Calculated properties

Ta3Sn2PbSe6 (P-62m) | PBEsol | unit cell volume 278.6 Å³ | number of formula units Z 1
KV3Mo2O14 (Cm) | r2SCAN | conventional cell volume (Z = 2) 613.6 Å³
C8H4P2 (P2_1/c) | rVV10 (remark: doubtful: it relaxed to a cell whose proportions differ from the given one's by over 8%) | volume of the conventional unit cell (28 atoms) 389.7 Å³ | volume per atom 13.92 Å³
C1b MnNiSb | PBE | volume of the conventional unit cell 206.6 Å³ | number of formula units Z 4 | volume per atom 17.22 Å³
UCuGa (P-62m) | SevenNet-l3i5 (machine-learned potential) (remark: doubtful: it relaxed to a cell whose proportions differ from the given one's by over 8%) | cell volume V (9 atoms) 155.3 Å³ | volume per atom 17.25 Å³
LiMnB4 (P6/mmm) | r2SCAN | unit cell volume (6 atoms) 50.52 Å³
tin carbide (P6_3mc) | r2SCAN | cell volume (8 atoms) 128.7 Å³
Ca2ScBiO6 (Fm-3m) | PBEsol | volume of the unit cell 541.6 Å³ | number of formula units Z 4